Simulation summary

Within DFT-r2SCAN, LaPdGa4 [Cmcm] is found to have a formation energy of -0.65 eV/atom.